Pt (platinum) by GGA-PBE -> unit cell volume (4 atoms) 62.46 Å³
K4BeAs2 [R-3m] by GGA-PBEsol -> unit cell volume (hexagonal axes, 21 atoms) 702.5 Å³
As1 Ga1 In2 N2 [P3m1] by DFT-LDA -> unit cell volume 103.9 Å³, number of atoms in the cell 6
Bi3 Ir3 O2 Zr10 [P-62m] by GGA-PBEsol -> unit cell volume (18 atoms) 330.1 Å³
As2 Cs2 Hg1 Na2 [R-3m] by mBEEF -> unit cell volume (hexagonal axes) 813.6 Å³, number of formula units Z 3
As1 Hg1 Mg1 P3 Sn2 [P1] by MACE-MPA-0 (machine-learned potential) -> unit cell volume 210.3 Å³, number of atoms in the cell 8, volume per atom 26.29 Å³
Br4 F2 Hf3 Mo4 N6 S8 Zr3 [R3] by r2SCAN meta-GGA -> unit cell volume (hexagonal axes) 1732 Å³, number of formula units Z 3
Ag1 Li1 S1 [F-43m] by MACE-MPA-0 (machine-learned potential) -> unit cell volume 221.9 Å³, number of formula units Z 4, volume per atom 18.50 Å³
Co2 Nb3 Si4 Ta1 [C2] by optB86b-vdW -> unit cell volume 282.1 Å³, number of atoms in the cell 20, volume per atom 14.10 Å³
Al1 Ga1 Nb6 [Pm-3] by HSE06 hybrid DFT -> unit cell volume 136.9 Å³, number of formula units Z 1, volume per atom 17.11 Å³
Al3 N2 Sb1 [P3m1] by DFT-LDA -> unit cell volume (6 atoms) 88.98 Å³, volume per atom 14.83 Å³
BaSr2NiO4 [C2/c] by r2SCAN meta-GGA -> unit cell volume 526.6 Å³, number of formula units Z 4, volume per atom 16.46 Å³
Pb4 S1 Se2 Te1 [C2/m] by r2SCAN meta-GGA -> unit cell volume 480.1 Å³, number of formula units Z 2, volume per atom 30.00 Å³
ordered AlAs$_{0.5}$Sb$_{0.5}$ [P-4m2] by GGA-PBEsol -> unit cell volume 103.6 Å³, number of atoms in the cell 4, volume per atom 25.90 Å³
RuAu3P3 [Pm] by r²SCAN+rVV10 -> unit cell volume (Z = 4) 457.8 Å³
Sn1 Te3 [Cmcm] by r²SCAN+rVV10 -> unit cell volume 511.2 Å³, number of atoms in the cell 16, volume per atom 31.95 Å³
Se4 Sn1 Zr1 [Imm2] by r²SCAN+rVV10 -> unit cell volume 317.9 Å³, number of atoms in the cell 12
rocksalt strontium sulphide [Fm-3m] by GGA-PBEsol -> unit cell volume 212.6 Å³, number of atoms in the cell 8, volume per atom 26.57 Å³
α-molybdic oxide by r²SCAN0 -> unit cell volume (16 atoms) 206.2 Å³
ZrSiS [P4/nmm] by GGA-PBEsol -> unit cell volume (Z = 2) 99.62 Å³
Re3 Ta1 Ti2 [P3m1] by r2SCAN meta-GGA -> unit cell volume 92.48 Å³, number of atoms in the cell 6
Ac1 H1 Li1 P1 [P4/nmm] by mBEEF -> unit cell volume (8 atoms) 144.9 Å³
NiCrO2 [C2/m] by r2SCAN meta-GGA -> unit cell volume 171.8 Å³, number of formula units Z 4
Al1 Ga1 Sb4 Sc2 [P3m1] by MACE-MPA-0 (machine-learned potential) -> unit cell volume 790.3 Å³, number of formula units Z 3